crystal & space group & case & method & remark & result \\
\hline
Fe₃IrSc₂ & R3̄m, rhombohedral & - & r2SCAN meta-GGA & - & abs(m_spin) on Sc (SOC) 0.51 Bohr magnetons; abs(m_spin) on Fe (SOC) 2.77 Bohr magnetons; abs(m_spin) on Ir (SOC) 0.51 Bohr magnetons; total spin magnetic moment with spin-orbit coupling 6.75 μB per formula unit \\
NaRuP2O7 & C2 & - & r2SCAN meta-GGA & - & on-site magnetic moment m_Ru 0.63 Bohr magnetons \\
InSTeY & R3m, rhombohedral & - & r²SCAN+rVV10 & - & slope of Eg versus pressure -173 meV/GPa; calculated slope of Eg versus the natural logarithm of volume 5.21 eV; calculated derivative of the smallest direct gap with respect to ln V 5.67 eV; bulk modulus −V(∂P/∂V) 30.2 GPa \\
Cl₆CsPuSr & P3̄1c, trigonal & - & r²SCAN+U & - & on-site magnetic moment m_Pu 4.72 Bohr magnetons \\
La₆S₅Se & C2/m, monoclinic & - & r²SCAN+rVV10 & - & worst-axis ρ0λ 16.1 ×10⁻¹⁶ Ω m² \\
BO₃SbSr₃ & P6₃/mmc, hexagonal & at 300 K & r2SCAN meta-GGA & - & phonon thermal conductivity 3.0 W/(m·K); kL (no isotope scattering) 3.0 W/(m·K); lattice thermal conductivity at a grain size of 100 nm 2.2 W/(m·K); phonon thermal diffusivity Dph 1.9 mm²/s; constant-volume heat capacity 1.55 MJ/(m³ K); heat-capacity-weighted phonon–phonon linewidth in per cent of frequency 2.3 \\
half-Heusler ErPdSb & - & - & r2SCAN meta-GGA & 4f levels left out & calculated direct band gap 1.09 eV \\
MgRuSc₄ & P4/mmm, tetragonal & - & r2SCAN meta-GGA & - & MFA critical temperature Tc 440 K; width of the magnon spectrum 619 meV \\
IrSbSe₄ & C2/m, monoclinic & - & r²SCAN + spin-orbit coupling & The undoped crystal's own electrons and holes change the coefficient by 10 μV/K or more up to 10¹⁸ per cm³ at 600 K and up to 10¹⁹ at 900 K, and the second set's often at heavier doping and lower temperature too. Those values hang on the gap, and on giving electrons and holes the same relaxation time. r2SCAN usually makes a gap too narrow. HSE06 gives these bands a gap of 0.95 eV & σ/τ at zero doping and T = 300 K 1.6e-05 ×10¹⁸ per Ω m s; σ/τ at zero doping and T = 600 K 0.023 ×10¹⁸ per Ω m s; σ/τ at zero doping and T = 900 K 0.33 ×10¹⁸ per Ω m s \\
AcH₈IrNa₂ & P3̄m1, trigonal & - & r2SCAN meta-GGA & - & E_f -0.5 eV/atom \\
Fm-3m Ag(110) on P6/mmm VB2(10-11) & - & - & r²SCAN+rVV10 & - & interfacial work of separation 1.96 J/m²; shortest interatomic distance across the interface 2.20 Å; contact potential difference -0.505 eV \\
IGZO & P2/m, monoclinic & vacancy–hafnium complex (V_{O}–Hf_{In}), an ordered alloy & r2SCAN meta-GGA & - & complex binding energy (Hf_{In}⁺ + V_{O}²⁺ ⇌ (Hf_{In}-V_{O})³⁺, > 0 is attractive) -0.46 eV; complex binding energy (Hf_{In}⁺ + V_{O}⁰ ⇌ (Hf_{In}-V_{O})⁺, > 0 is attractive) -0.39 eV \\
a-In₀.₃₃Zn₀.₂₉Ga₀.₂₅Sn₀.₁₃O₁.₄₂ & - & - & r²SCAN+rVV10 & a learned potential made the glass & material density 6.177 g/cc; tensile modulus 107.775 GPa; average number of nearest neighbors per cation 5.012; bond length (mean) 2.044 Å; energy of formation from the elements -1.780 eV/atom \\
MgS₃Sr₂ & P3̄m1, trigonal & - & r²SCAN shifted to the HSE06 gap & - & optical absorption edge at 1 μm⁻¹ (direct transitions only) 4.08 eV; calculated absorption threshold measured from the band-gap energy 0.61 eV; optical absorption edge at 10 μm⁻¹ (direct transitions only) 4.23 eV; direct absorption coefficient at 589 nm 0.00 per μm; ideal solar cell efficiency for a 0.5 μm thick absorber with direct absorption only 0.0 % \\
La₄PtSeTe₂ & P2/m, monoclinic & - & r²SCAN+rVV10 & - & B0 62 GPa \\
Cr₅KSe₂Te₆ & C2/m, monoclinic & - & r²SCAN+rVV10 & - & abs(m_spin) on Te (SOC) 0.17 Bohr magnetons; total spin magnetic moment with spin-orbit coupling 15.14 μB per formula unit \\
SSe₅ & P2/c, monoclinic & - & r²SCAN+rVV10 & - & E_f 0.0 eV/atom \\
KNa(BH4)2 & R-3m & - & HSE06 hybrid DFT & - & calculated E_gap 7.7 eV \\
Au₂Th & P6/mmm, hexagonal & - & PBEsol + spin-orbit coupling & - & resistivity ρa at T = 300 K 24 micro-ohm cm; resistivity parallel to c at 300 K 18 micro-ohm cm \\
Y2MgZn3 & P-3m1 & - & r2SCAN meta-GGA & - & mean imaginary part of the interband dielectric function from 800 to 2500 nm 37 \\
AuIrO₂ & P6₃/mmc, hexagonal & - & HISS & - & electron band mass 0.72 m_e \\
CdHg₂S₄Zn & I4̄2m, tetragonal & cadmium on the zinc site, in the growth that favours it most & r²SCAN with HSE06 band edges & - & energy of defect formation with the Fermi level at the gap centre 0.08 eV \\
rhombohedral Bi (0001) deposited on tetragonal AgGaS₂ (110) & - & - & r²SCAN+rVV10 & - & shortest interatomic distance across the interface 2.87 Å; interface dipole potential step ΔV -0.96 eV \\
GeVSe4 & P2/m & - & r²SCAN+rVV10 & - & average volume of germanium atoms by Bader partitioning 13.1 Å3; average volume of vanadium atoms by Bader partitioning 9.9 Å3; average volume of selenium atoms by Bader partitioning 27.5 Å3 \\